Calculations on Ag6TiF12 in R-3 with DFT-r2SCAN yield an average phonon frequency of 192 cm-1, a Debye temperature Θ_D based on the mean phonon frequency ⟨ω⟩ of 368 K, a largest gap in the phonon spectrum of 60 cm-1, a zero-point energy (ZPE) of 35.6 meV/atom and a c_V(298 K) of 0.466 J g⁻¹ K⁻¹.
Calculations on BaAs₂O₆ in P-31m, no. 162 (300 K) with DFT-r2SCAN yield a lattice thermal conductivity of 11 W/m·K, a κ_L (isotopically pure) of 11 W/m·K, a κ_lat (grain size 100 nm) of 8.0 W/m·K, a phonon thermal diffusivity of 5.1 mm²/s, a C_V of 2.17 MJ/(m³ K) and a heat-capacity-weighted relative anharmonic linewidth (% of phonon frequency) of 1.0.